Li2PdGa intermetallic in F-43m was studied in PET-OMAD-S (machine-learned potential), where its softest optical mode frequency at q = 0 (negative if unstable) equals 158.1 cm-1, its mean coefficient of linear thermal expansion at room temperature equals 19.18 10⁻⁶/K, its Grüneisen constant γ at room temperature equals 1.561, its constant-pressure heat capacity at room temperature equals 90.16 J/(mol K) and its entropy at 298.15 K equals 112.64 J/(mol K).
Within DFT-r2SCAN, Mn2Pd4InSn in R-3m is found to have an E_hull of 0.0 meV per atom, an E_coh of 4.11 eV per atom, an electronic density of states at the Fermi level N(EF) of 0.37 per eV per atom, a band value of the electronic specific heat coefficient of 6.96 mJ/(mol K²), a mass density of 9.82 g/cm3 and a formation energy with SOC of -0.545 eV per atom.
NiAuBi2 intermetallic in P-3m1 was studied in DFT-r2SCAN, where its E_hull equals 0.0 meV per atom, its E_coh equals 3.17 eV per atom, its electronic density of states at the Fermi level N(EF) equals 0.43 per eV per atom, its band value of the electronic specific heat coefficient equals 4.08 mJ/(mol K²), its mass density equals 12.45 g/cm3 and its formation energy with SOC equals 0.051 eV per atom.
PdIn2Se4 (palladium indium selenide) in P21/c was studied in PET-MAD, harmonic, on a structure that the potential relaxed and DFT didn't, where its edge ratio ν_high/ν_low of the lowest-lying vibrational band gap predicted by an ML potential (1 for a gapless spectrum) equals 1.03, its vibrational zero-point energy calculated with a machine learning force field equals 25.7 meV per atom and its vibrational entropy at 298 K by a learned potential equals 276.5 J/(mol K).
Within DFT-r2SCAN, zinc orthostannate (Zn2SnO4) in Cmmm is found to have a phonon contribution to the entropy (T = 50 K) of 10.5 J/(mol K), a phonon contribution to the entropy (T = 100 K) of 38.5 J/(mol K), a phonon contribution to the entropy (T = 200 K) of 96.6 J/(mol K), a phonon contribution to the entropy (T = 298 K) of 146.3 J/(mol K), a phonon contribution to the entropy (T = 600 K) of 252.0 J/(mol K) and a phonon contribution to the entropy (T = 1000 K) of 337.4 J/(mol K).
MgPd4Ga2 in Cc was studied in DFT-r2SCAN, where its E_hull equals 76 meV per atom, its E_coh equals 4.01 eV per atom, its electronic density of states at the Fermi level N(EF) equals 0.29 per eV per atom, its band value of the electronic specific heat coefficient equals 4.76 mJ/(mol K²) and its mass density equals 9.14 g/cm3.
Ca6MgIn5 intermetallic in Cmmm was studied in DFT-r2SCAN, where its E_hull equals 4 meV per atom, its E_coh equals 2.70 eV per atom, its electronic density of states at the Fermi level N(EF) equals 0.46 per eV per atom, its band value of the electronic specific heat coefficient equals 13.1 mJ/(mol K²) and its mass density equals 4.07 g/cm3.
Within DFT-r2SCAN, MgIr4B3 (magnesium iridium boride) in Pmmm is found to have an E_hull of 7 meV per atom, an E_coh of 6.49 eV per atom, an electronic density of states at the Fermi level N(EF) of 0.26 per eV per atom, a band value of the electronic specific heat coefficient of 4.88 mJ/(mol K²), a mass density of 14.54 g/cm3 and a formation energy with SOC of -0.370 eV per atom.
NbRhPt4 in C2/m was studied in DFT-r2SCAN, where its E_hull equals 45 meV per atom, its E_coh equals 6.25 eV per atom, its electronic density of states at the Fermi level N(EF) equals 0.85 per eV per atom, its band value of the electronic specific heat coefficient equals 12.06 mJ/(mol K²), its mass density equals 17.69 g/cm3 and its formation energy with SOC equals -0.475 eV per atom.
Within DFT-r2SCAN, magnesium bismuthate (Bi2MgO6) in P42/mnm is found to have an equilibrium volume at room temperature of 12.85 Å³ per atom, a mass density at room temperature of 7.73 g/cm3, a static-lattice bulk modulus of 139 GPa, a modulus of hydrostatic compression at a temperature of 0 K of 134 GPa, a modulus of hydrostatic compression at a temperature of 300 K of 133 GPa and a heat capacity Cp at room temperature of 176.4 J/(mol K).
Ca6CoC2N7 in P21212 was studied in DFT-r2SCAN, where its phonon contribution to the entropy (T = 50 K) equals 16 J/(mol K), its phonon contribution to the entropy (T = 100 K) equals 77 J/(mol K), its phonon contribution to the entropy (T = 200 K) equals 216 J/(mol K), its phonon contribution to the entropy (T = 298 K) equals 328 J/(mol K), its phonon contribution to the entropy (T = 600 K) equals 562 J/(mol K) and its phonon contribution to the entropy (T = 1000 K) equals 750 J/(mol K).
AuInAl intermetallic in P4/nmm was studied in r²SCAN, harmonic, where its r2SCAN ratio of the top to the bottom of the first phonon gap (1 if gapless) equals 1.31, its zero-point energy (r2SCAN) equals 27.5 meV per atom and its vib. entropy (298 K, r2SCAN) equals 114.0 J/(mol K).
Within r²SCAN+rVV10, Cs2PaNpSe6 (cesium protactinium neptunium selenide) in Fm-3m is found to have an E_hull of 46 meV per atom, an E_coh of 4.47 eV per atom, an electronic density of states at the Fermi level N(EF) of 0.63 per eV per atom, a band value of the electronic specific heat coefficient of 14.8 mJ/(mol K²), a mass density of 6.02 g/cm3 and a formation energy with SOC of -1.525 eV per atom.
Within DFT-r2SCAN, Ti3TaMo8 in Immm is found to have an E_hull of 1 meV per atom, an E_coh of 5.75 eV per atom, an electronic density of states at the Fermi level N(EF) of 0.63 per eV per atom, a band value of the electronic specific heat coefficient of 17.9 mJ/(mol K²), a mass density of 9.53 g/cm3 and a formation energy with SOC of -0.158 eV per atom.
Within PBEsol+DMFT, CaFeNiSi2 in I-4m2 (-1% biaxial strain in the (001) plane) is found to have a linear specific heat coefficient γ of 6.480 mJ/(mol K²).
Ca2HfO4 in Pbam was studied in DFT-r2SCAN, where its equilibrium volume at room temperature equals 13.27 Å³ per atom, its mass density at room temperature equals 5.77 g/cm3, its static-lattice bulk modulus equals 134 GPa, its modulus of hydrostatic compression at a temperature of 0 K equals 131 GPa, its modulus of hydrostatic compression at a temperature of 300 K equals 128 GPa and its heat capacity Cp at room temperature equals 142.1 J/(mol K).
Within r²SCAN+rVV10, FrAmTe2 (francium americium telluride) in R-3m is found to have an E_hull of 14 meV per atom, an electronic density of states at the Fermi level N(EF) of 0.76 per eV per atom, a band value of the electronic specific heat coefficient of 7.20 mJ/(mol K²), a mass density of 7.16 g/cm3 and a formation energy with SOC of -1.420 eV per atom.
Within DFT-r2SCAN, SrRh12B6 (strontium rhodium boride) in R-3m is found to have an E_hull of 15 meV per atom, an E_coh of 5.87 eV per atom, an electronic density of states at the Fermi level N(EF) of 0.77 per eV per atom, a band value of the electronic specific heat coefficient of 34.6 mJ/(mol K²) and a mass density of 9.58 g/cm3.
Within DFT-r2SCAN, Ce3Tl5 intermetallic in Cmcm is found to have an E_hull of 0.0 meV per atom, an E_coh of 3.24 eV per atom, an electronic density of states at the Fermi level N(EF) of 0.70 per eV per atom, a band value of the electronic specific heat coefficient of 13.20 mJ/(mol K²), a mass density of 10.23 g/cm3 and a formation energy with SOC of -0.497 eV per atom.
NiPdZnGa intermetallic in P4mm was studied in DFT-r2SCAN, where its E_hull equals 56 meV per atom, its E_coh equals 3.71 eV per atom, its electronic density of states at the Fermi level N(EF) equals 0.41 per eV per atom, its band value of the electronic specific heat coefficient equals 3.92 mJ/(mol K²) and its mass density equals 9.61 g/cm3.
MoCrAs3 (molybdenum chromium arsenide) in C2/m was studied in DFT-r2SCAN, where its E_hull equals 88 meV per atom, its E_coh equals 3.78 eV per atom, its electronic density of states at the Fermi level N(EF) equals 0.45 per eV per atom, its band value of the electronic specific heat coefficient equals 5.30 mJ/(mol K²) and its mass density equals 7.25 g/cm3.
Within PBEsol+DMFT, RhCo2Ni8 intermetallic in C2/m (under biaxial strain of -2.4% in the (010) plane) is found to have a linear specific heat coefficient γ of 178.8 mJ/(mol K²).
Mg2Ir3Sn intermetallic in P-3m1 was studied in DFT-r2SCAN, where its E_hull equals 0.0 meV per atom, its E_coh equals 5.10 eV per atom, its electronic density of states at the Fermi level N(EF) equals 0.19 per eV per atom, its band value of the electronic specific heat coefficient equals 2.64 mJ/(mol K²), its mass density equals 13.43 g/cm3 and its formation energy with SOC equals -0.397 eV per atom.
Within DFT-r2SCAN, dhcp iron monohydride (FeH) is found to have an E_hull of 71 meV per atom, an E_coh of 3.43 eV per atom, an electronic density of states at the Fermi level N(EF) of 0.47 per eV per atom, a band value of the electronic specific heat coefficient of 2.22 mJ/(mol K²) and a mass density of 6.90 g/cm3.